compound; symmetry; case; method; remark; result
erbium platinum antimonide (ErPtSb); F4̄3m; -; r²SCAN; -; specific heat c_v at 298 K 0.150 J g⁻¹ K⁻¹
takedaite (Ca₃(BO₃)₂); -; vacant calcium site (Va_Ca), defect formation energy minimized over growth conditions; r2SCAN with HSE06 band edges; further charges may be stable; midgap formation energy -0.15 eV
Cs2PO3F; Pnma; -; r²SCAN; -; "P–O nearest-neighbor distance 1.51 angstrom; P–F nearest-neighbor distance 1.65 angstrom; Cs–O nearest-neighbor distance 3.03 angstrom; Cs–F nearest-neighbor distance 3.16 angstrom"
lithium beryllium nitride (LiBeN); P2₁/c; -; r²SCAN; -; "absolute value of eQV_zz/h at the beryllium nucleus 1.52 MHz; highest Be NQR frequency 0.766 MHz; principal component of the electric field gradient at the nitrogen site 1.60 ×10²¹ V/m²; EFG asymmetry (N) 0.33; absolute value of eQV_zz/h at the nitrogen nucleus 0.790 MHz; highest N NQR frequency 0.657 MHz"
lanthanum silver silicide (La₂Ag₂Si₃); Cmcm; -; r²SCAN; -; "color coordinate L* 76; a* 1; b* (CIELAB color) -1; chroma C* 1"
Ta4Mo3; C2/m; -; r²SCAN; -; "plasma frequency 6.32 eV; rms Fermi velocity ⟨v_F²⟩^(1/2) 6.43 ×10⁵ m/s; resistivity–mean free path product (ρλ) 8.40 ×10⁻¹⁶ Ω m²; ħω_p,min 5.09 eV; maximum plasma frequency 7.10 eV; product of resistivity and electron mean free path along the most favourable axis 6.66 ×10⁻¹⁶ Ω m²"
Mg₃Au₄In₇ intermetallic; C2/m; -; r²SCAN; -; ρ × λ (worst axis) 16.5 ×10⁻¹⁶ Ω m²
TaPd₇ intermetallic; Fm3̄m; -; r²SCAN; -; formation energy -0.26 eV atom⁻¹
delafossite CuScO₂; R3̄m; -; r²SCAN; -; "mean CLTE (100 K) -0.4 ppm/K; mean CLTE (200 K) 2.3 ppm/K; mean CLTE (300 K) 3.8 ppm/K; mean CLTE (400 K) 4.6 ppm/K; mean CLTE (500 K) 5.1 ppm/K; mean CLTE (700 K) 5.5 ppm/K"
potassium gallium chloride (KGaCl₄); Pnna; -; r2SCAN+rVV10 and r2SCAN; -; "electron polaron coupling constant α 3.24; polaron binding energy E_pol (electron) 77 meV; polaronic electron mass 1.1 mₑ; Frohlich coupling strength for holes 7.63; averaged LO-phonon energy E_LO 23 meV"
platinum tin silicide (Pt₅SnSi); P4/mmm; -; r²SCAN; -; atomic volume 15.9 Å³/atom
cesium silver barium iodide (Cs₂Ag₂BaI₆); C2/m; -; r2SCAN+rVV10; -; "E_hull 88 meV/atom; cohesive energy per atom 2.96 eV atom⁻¹; ρ_calc 4.39 g/cm3; SOC-corrected formation energy -1.234 eV atom⁻¹"
RbInW2O8; P-3m1; electrons; HSE06+SOC; The electrons are so heavy that they may hop rather than move in bands, which the calculation assumes; "Seebeck coefficient at 600 K and a carrier concentration of 1e+18 cm⁻³ -784 μV K⁻¹; Seebeck coefficient at 600 K and a carrier concentration of 1e+19 cm⁻³ -586 μV K⁻¹; Seebeck coefficient at 600 K and a carrier concentration of 1e+20 cm⁻³ -386 μV K⁻¹; Seebeck coefficient at 600 K and a carrier concentration of 1e+21 cm⁻³ -181 μV K⁻¹"
silver gallium aluminum sulfide (AgGaAl₄S₈); P4̄2m; -; r²SCAN; -; "maximum longitudinal piezoelectric modulus e 0.16 C/m²; longitudinal piezoelectric d constant maximised over direction 3.0 pC/N; max. shear d coefficient 6.2 pC/N; unsigned hydrostatic piezo coefficient d_h 0.0 pC/N; maximum longitudinal piezoelectric voltage coefficient g_33* 45.4 mV m/N; largest electromechanical coupling k_t² 0.5 %"
Ba₂GeS₄; Pnma; -; G₀W₀@r2SCAN; -; offset of the lowest direct bandgap above the fundamental bandgap in one-shot GW before excitonic corrections 0.00 eV
double perovskite Ca₃WO₆; -; electron transport; r2SCAN+SOC; -; "Seebeck coefficient at room temperature and a carrier concentration of 1e+18 cm⁻³ -553 μV K⁻¹; Seebeck coefficient at room temperature and a carrier concentration of 1e+19 cm⁻³ -358 μV K⁻¹; Seebeck coefficient at room temperature and a carrier concentration of 1e+20 cm⁻³ -186 μV K⁻¹; Seebeck coefficient at room temperature and a carrier concentration of 1e+21 cm⁻³ -89 μV K⁻¹"
epsilon-Ag₂V₄O₁₁; -; -; r²SCAN; -; bulk modulus 90 GPa
ordered Si₀.₅Sn₀.₅; Pmna; aluminum on the tin site (Al_Sn), 1/16 substitution; HSE; -; ΔE_sub -0.18 eV
calcium magnesium silicide (CaMg₂Si₂); I4/mmm; -; r²SCAN; -; "plasma frequency 3.34 eV; rms Fermi velocity ⟨v_F²⟩^(1/2) 5.71 ×10⁵ m/s; resistivity–mean free path product (ρλ) 26.9 ×10⁻¹⁶ Ω m²; ħω_p,min 3.28 eV; maximum plasma frequency 3.46 eV; product of resistivity and electron mean free path along the most favourable axis 24.6 ×10⁻¹⁶ Ω m²"
HfMo₃CN₃; Amm2; -; TM; doubtful: it includes the strain energy of another functional's geometry; formation energy -0.58 eV atom⁻¹
Ti₅Ga₂Al intermetallic; I4/mmm; -; r²SCAN; -; "volume-normalised absorption cross-section of a small spherical particle in water over 400–700 nm 16 μm²/μm³; volume-normalised absorption cross-section of a small spherical particle in water over 700–1350 nm 5.0 μm²/μm³"
LiIn₂S₃I; Cm; -; r2SCAN+rVV10; -; "electron DOS effective mass 0.29 mₑ; N_c at room temperature 3.9e+18 cm^-3; spacing of the two lowest CBs 0.85 eV; hole mass 0.98 mₑ; m_h* (DOS) 3.9 mₑ; valence band effective density of states N_v at room temperature 2e+20 cm^-3"
Sr6Ag5Zn; Cmmm; -; r²SCAN; -; "λ at the reflectance dip 580 nm; dip reflectivity R_dip 37 %"
gallium zinc tin indium oxide glass (Ga₀.₅₂Zn₀.₂₇Sn₀.₁₆In₀.₀₅O₁.₄₄₅); -; -; r²SCAN; a learned potential made the glass; low-frequency dielectric constant 13.126
Li₇SbO₆; R3; -; r²SCAN; -; "modulus of rigidity 61.9 GPa; tensile modulus 154 GPa; Poisson ratio 0.24; ρ_calc 3.45 g/cm3; bulk modulus 98.4 GPa; A^U 0.35"
Cu₂NiSn intermetallic; Pmmn; -; r²SCAN; -; calculated energy band gap 0.00 eV
strontium osmium silicide (SrOsSi); P4/nmm; -; optB86b-vdW; -; "ρ_calc 7.49 g/cm3; E_hull (compound itself excluded from the hull) 19 meV/atom; DOS at the Fermi level 0.49 per eV per atom"
ScAuGa; P-6m2; -; r²SCAN; -; "bare Drude plasma energy 3.88 eV; lowest unscreened intraband plasma energy over electric-field directions 3.62 eV; energy of the lowest plasmon mode 12.79 eV; plasmonic quality factor −ε_1/ε_2 at 633 nm 0.02; solar energy absorption of an opaque layer 46 %; luminous transmittance of a 10 nm thick film 28 %"
lanthanum magnesium copper phosphide (LaMgCuP₂); P3m1; calculated at 300 K; r²SCAN; -; "lattice thermal conductivity κ_L of an individual 100 nm crystallite along the a axis 2.1 W m⁻¹ K⁻¹; κ_L along b in a single 100 nm grain 2.1 W m⁻¹ K⁻¹; grain-interior phonon thermal conductivity parallel to c at 100 nm grain size 0.96 W m⁻¹ K⁻¹"
strontium calcium sulfide (SrCa₂S₃); P3̄m1; -; HSE; -; calculated energy band gap 3.39 eV
non-crystalline Fe-B-Cr (23 at.% B and 9 at.% Cr, balance Fe); -; -; r²SCAN; "a learned potential made the glass; this method failed its lab check"; phonon contribution to the thermal conductivity at room temperature 0.90 W m⁻¹ K⁻¹
YV₂Ga₂ intermetallic; I4/mmm; at 10 GPa; HISS; -; softest optical mode frequency at q = 0 (negative if unstable) 163.7 cm^-1